Simulation summary

Compound	Space group	Theory	Remark	Result
hafnium diselenide (HfSe2)	#205	PBE+D3(BJ)	-	unit cell volume (12 atoms) 279.8 Å³
fluorite cadmium fluoride	#225	r²SCAN+rVV10	-	volume of the conventional unit cell (Z = 4) 154.4 Å³; volume per atom 12.87 Å³
BiCdRbI6	#149	SCAN+rVV10	-	conventional cell volume (9 atoms) 409.2 Å³
Ni9PtRu2	#123	PET-OMat-S (machine-learned potential)	-	unit cell volume 141.3 Å³; number of formula units Z 1
Tl4AtBr3	#65	r²SCAN+rVV10	-	cell volume V 607.5 Å³; number of atoms in the cell 16
GaAlBaSe4	#40	DFT-PBEsol	-	volume of the conventional unit cell (28 atoms) 785.0 Å³
InNaS	#63	DFT-r2SCAN	-	cell volume V 300.8 Å³; number of formula units Z 4; volume per atom 25.07 Å³
MnLa3Mg	#221	DFT-r2SCAN	-	unit cell volume 150.1 Å³; number of formula units Z 1
Sb8Se3	#166	r²SCAN+rVV10	-	unit cell volume (hexagonal axes, 33 atoms) 964.6 Å³
SnGeTe2	P4/mmm	SCAN	-	unit-cell volume 115.6 Å³; number of formula units Z 1; volume per atom 28.90 Å³
AlIr3	#140	DFT-PBEsol	-	unit cell volume 222.9 Å³; number of formula units Z 4
FeSi-type RuGe	-	SevenNet-l3i5 (machine-learned potential)	-	unit cell volume (Z = 4) 117.9 Å³
RuNdSi2	#11	DFT-r2SCAN	-	unit cell volume 147.8 Å³; number of atoms in the cell 8; volume per atom 18.48 Å³
Ni2CoTiGe2	#99	HSE12s	doubtful	volume of the unit cell 85.57 Å³; number of formula units Z 1
CrNi6Cu	P4/mmm	DFT-r2SCAN	-	cell volume V 86.56 Å³; number of atoms in the cell 8
InP	I4/mcm	DFT-PBEsol	-	volume of the conventional unit cell 321.8 Å³; number of formula units Z 8; volume per atom 20.11 Å³
Ir2SrP2	#139	DFT-HSE06	-	unit cell volume 184.4 Å³; number of formula units Z 2; volume per atom 18.44 Å³
LuCuTe2	#166	PET-OMAD-S+D3(BJ) (machine-learned potential)	doubtful: it relaxed to a cell whose proportions differ from the given one's by over 8%	volume of the conventional unit cell (hexagonal axes, 12 atoms) 278.5 Å³; volume per atom 23.21 Å³
V5K2O10	#12	r²SCAN+U	-	volume of the conventional unit cell (34 atoms) 398.8 Å³
NiCoRuSi6	#156	PET-OMat-S (machine-learned potential)	-	unit cell volume 124.1 Å³; number of formula units Z 1
monoclinic double perovskite NbSmSr2O6	-	DFT-HSE06	-	volume of the unit cell (20 atoms) 288.8 Å³
SnAg4	#11	r²SCAN+rVV10	-	conventional cell volume (Z = 2) 181.1 Å³
RhLaLiSb	#216	mBEEF	-	conventional cell volume (Z = 4) 310.2 Å³; volume per atom 19.39 Å³
ScAlCO	R-3m	DFT-r2SCAN	-	unit-cell volume (hexagonal axes) 278.4 Å³; number of formula units Z 6